Simulation summary

[DFT (LDA)] intermetallic K3Li in Fm-3m: volume of the unit cell = 802.3 Å³, number of formula units Z = 4
[rev-vdW-DF2] Si9C7 in P3m1: volume of the unit cell = 185.3 Å³, number of atoms in the cell = 16, volume per atom = 11.58 Å³
[DFT-r2SCAN] dysprosium gold antimonide (Dy3Au3Sb4) in I-43d: volume of the unit cell (40 atoms) = 964.0 Å³
[MACE-MPA-0 (machine-learned potential)] titanium carbide (Ti4C3) in R3m: volume of the unit cell (hexagonal axes, Z = 3) = 246.6 Å³, volume per atom = 11.74 Å³
[r²SCAN+D4] C5H7S2Cl in C2/c: volume of the unit cell = 742.2 Å³, number of formula units Z = 4
[PET-OMat-S (machine-learned potential)] potassium manganese bromide (KMnBr6) in R-3: volume of the unit cell (hexagonal axes, Z = 3) = 813.1 Å³, volume per atom = 33.88 Å³
[DFT-r2SCAN] Zn6Ge3Se5S7 in P2221: volume of the unit cell (42 atoms) = 932.4 Å³
[DFT-PBEsol] barium rhodium niobium oxide (Ba3RhNbO7) in I4mm: volume of the unit cell (24 atoms) = 352.1 Å³